Task: estimate the r2SCAN result for trigonal Ga$_3$AlP$_4$ (space group P3m1).
Answer: lowest optical phonon at the zone centre (negative if imaginary) 67.87 cm⁻¹, mean lattice thermal conductivity at 300 K 64.00 W/(m K), lattice thermal conductivity across the c axis at 300 K 71.00 W/(m K) and mean lattice thermal conductivity at 300 K with a single isotope of each element 66.44 W/(m K)

Q: What does PET-OMat-S (machine-learned potential) give for rhombohedral MgHg$_3$ZnTe$_5$ (space group R3m) (under an applied pressure of 4.5 GPa)?
A: The lowest optical phonon at the zone centre (negative if imaginary) is 10.40 cm⁻¹.

Task: estimate the MACE-MPA-0 (machine-learned potential) result for trigonal Ga$_4$B$_2$As$_3$Sb$_3$ (space group P3m1) ((0001) plane strained biaxially by +1%).
Answer: lowest optical phonon at the zone centre (negative if imaginary) 29.04 cm⁻¹

Q: What does PBEsol give for perovskite MgGeO$_3$?
A: The lowest optical phonon at the zone centre (negative if imaginary) is -59.12 cm⁻¹, the mean electronic relative permittivity is 4.101 and the long-wavelength refractive index (mean over directions) is 2.025.
In the lab, MgGeO3 (phase not stated) shows a refractive index of 1.741 (at 589 nm, least principal value).